Simulation summary

Crystal & Symmetry & System & Theory & Remark & Result \\
\hline
AuScGeS3 & Cmcm & - & r2SCAN meta-GGA & - & theoretical lowest direct bandgap including spin-orbit interaction 0.99 eV \\
Cu2As & P4/nmm & - & r2SCAN meta-GGA & - & pressure coefficient of the highest-frequency mode 3.8 cm-1/GPa; mode Grüneisen parameter of the highest-frequency phonon 1.97; minimum Grüneisen coefficient of vibrational modes with wavenumbers of at least 50 cm-1 1.7; bulk modulus of elasticity 119 GPa \\
Lu2Br5 & P21/m & - & r²SCAN+D3(BJ) & - & cell parameter a 7.944 Å; cell length b 3.806 Å; c-axis lattice parameter 13.03 Å; density 6.321 g/cm³; mean nearest-neighbor separation 2.803 Å; β (conventional cell) 91.46 degrees \\
Rb(H2)(SeH) & Pmc21 & - & r²SCAN+rVV10 & The exfoliation energy lies outside the usual range, so it may be wrong & single-layer electron affinity 0.51 eV; layer thickness between outermost atomic planes 8.27 Å; bulk layer spacing d 8.87 Å; shortest distance between atoms in adjacent layers 2.36 Å \\
ZrFeP & Pnma & - & r2SCAN meta-GGA & - & mean Bader basin volume V_Bader of Zr 13.4 Å3; mean Bader basin volume V_Bader of Fe 12.2 Å3; mean Bader basin volume V_Bader of P 18.0 Å3 \\
Ca2CeCl8 & C2/m & - & r²SCAN+rVV10 shifted to the HSE06 gap & - & theoretical onset energy in excess of the band gap Eg 0.19 eV; direct-transition absorption onset at α = 10 × 10⁴ cm⁻¹ 3.25 eV; absorption coefficient at 589 nm from direct transitions 0.00 per μm; η_max of an ideal 0.5 μm thick solar cell (direct transitions only) 13.6 % \\
BaPdO3 & P63/mmc & - & OFR2 & - & V/N 14.5 Å³ per atom \\
ordered Mg0.5Zn0.5Se & Pmn21 & vacancy on the selenium sublattice (VSe), 2a site (0, 0.43, 0.13), most favorable growth conditions for the defect & r²SCAN+rVV10 with HSE06 band edges & further charges may be stable & formation energy E_f of the defect with charge +2 for a Fermi level at the top of the valence band -0.72 eV; formation energy E_f of the defect with charge 0 for a Fermi level at the top of the valence band 2.31 eV; formation energy E_f of the defect with charge -1 for a Fermi level at the top of the valence band 5.17 eV; formation energy E_f of the defect with charge -2 for a Fermi level at the top of the valence band 7.97 eV; formation energy E_f of the defect with charge -3 for a Fermi level at the top of the valence band 11.96 eV \\
Hf3Pd2PtAl3 & P-6 & - & r2SCAN meta-GGA & - & ħω_p (intraband, unscreened) 1.97 eV; minimum unscreened plasma energy over polarizations 1.43 eV; lowest plasmon energy ħω_pl 17.63 eV; solar absorptance at zero transmittance 44 %; VLT (10 nm film) 18 %; spectral width of the hyperbolic regime 0.00 eV \\
MnSnF6 & R-3 & (10-14) surface, ending in F over F, from the bulk band edges & HSE06 hybrid DFT & - & surface ionization potential 8.89 eV \\
Ag2OF3 & P-1 & - & r²SCAN+rVV10 and HSE06 & - & high-frequency dielectric constant 4.32; ionic contribution to the dielectric constant 3.59; refr. index 2.08; optical anisotropy Δn 0.599; reflectance R (hν < Eg) 0.123; electronic polarizability volume 10.3 Å³ per formula unit \\
Cu3POSe3 & Cm & vacancy on the copper sublattice (VCu), 4b (0.17, 0.28, 0.59) & HSE06 hybrid DFT & - & (0/1-) thermodynamic transition level above the valence band edge 0.06 eV; (0/1-) thermodynamic transition level below the conduction band edge 1.21 eV \\
Na3Fe2IrAs3 & Pmmn & - & r2SCAN meta-GGA & - & V/N 18.6 Å³ per atom \\
MgBe2N2 & P-3m1 & bands: hse06, direction: fastest, kelvin: 300, field: 100, length: 50, alpha: 0.73 & ensemble Monte Carlo (on r²SCAN's valleys corrected by HSE06, with an input set by hand) & with an input chosen by hand & peak electron drift velocity 1.66 10⁷ cm/s; field strength at which the electron drift velocity rises to 90% of its maximum 550 kV/cm; drop in electron drift velocity from its peak to its value at twice the peak field 9 %; electron drift velocity under an applied field of 100 kV/cm 0.98 10⁷ cm/s; mean electron energy ⟨E⟩ (F = 100 kV/cm) 0.058 eV; transient electron drift velocity averaged over the initial 50 nm at 100 kV/cm 0.93 10⁷ cm/s \\
BaRhIrSb2 & I-4m2 & - & r²SCAN+rVV10 & - & electric field gradient Vzz at Ba -5.66 ×10²¹ V/m²; Ba-site field-gradient asymmetry parameter 0.00; Ba NQCC (absolute value) 32.3 MHz; highest-frequency Ba NQR line 16.2 MHz; electric field gradient Vzz at Sb -5.53 ×10²¹ V/m²; Sb-site field-gradient asymmetry parameter 0.06 \\
Fe2Ni3Ge & P-3m1 & - & r2SCAN meta-GGA & - & density 8.555 g/cm³; mean nearest-neighbor separation 2.384 Å; cell parameter a 4.021 Å; c-axis lattice parameter 9.990 Å; mean distance between the Ni site and its first-shell neighbors 2.601 Å \\